First-principles data

Compound  Symmetry  Method  R2SCAN gap with the coupling [eV]
KAgHfSeS2  P2_1/m  r2SCAN+SOC  0.71
Ba4As2Se  Fd-3m  r2SCAN+SOC  1.25
Ba5ZrN4F2  Amm2  r2SCAN+SOC  1.28
PaHBr6  P-1  r2SCAN+SOC  1.98